According to r2SCAN, Mg14InSn (P4/mmm) has a bulk elastic modulus of 43 GPa.

At the r²SCAN+rVV10 level, Ge4SeS3 (Pm) shows an energy above the hull (EAH) of 74 meV atom⁻¹, an atomisation energy per atom of 3.73 eV atom⁻¹ and a crystallographic density D_x of 4.17 g/cc.

At the r2SCAN level, Zr2NiSbP (P63/mmc) (+3.6% equibiaxial strain in (0001)) shows a mean atomic volume of 19 Å³ per atom.

According to HSE06+SOC, holes in Ag2GaAlTe4 (I-4) has an absolute Seebeck coefficient S(T = 900 K) at doping level N = 1e+18 cm⁻³ of 614 uV/K, an absolute Seebeck coefficient S(T = 900 K) at doping level N = 1e+19 cm⁻³ of 417 uV/K, an absolute Seebeck coefficient S(T = 900 K) at doping level N = 1e+20 cm⁻³ of 235 uV/K and an absolute Seebeck coefficient S(T = 900 K) at doping level N = 1e+21 cm⁻³ of 93 uV/K.

According to r²SCAN+U+rVV10, Cr(BF4)Cl (C2/m) has a F 2p PDOS per atom integrated over occupied states of 5.5 and a fluorine 2p band centre (filled states only, valence band top at zero) of -6.06 eV.

According to r2SCAN, the (001) surface of Cs2CrO4 (Pnma) (ending in Cs over 2 O) has a surface energy per unit area of 0.2 J m-2.

According to r2SCAN, YScInAl (P4mm) has a V_zz at the In nucleus of -0.88 ×10²¹ V/m², an asymmetry parameter of the electric field gradient at In of 0.00, an In quadrupolar coupling magnitude of 16.4 MHz, a highest NQR transition frequency for In of 2.74 MHz, a V_zz at the Al nucleus of -0.07 ×10²¹ V/m² and an asymmetry parameter of the electric field gradient at Al of 0.00.

According to r2SCAN, Y2Ir3PtGe4 (P-4m2) has an imaginary part of the interband dielectric function at 0.5 eV of 44, an imaginary part of the interband dielectric function at 0.75 eV of 46, an imaginary part of the interband dielectric function at 1 eV of 41, an imaginary part of the interband dielectric function at 1.25 eV of 33, an imaginary part of the interband dielectric function at 1.5 eV of 23 and an imaginary part of the interband dielectric function at 2 eV of 13.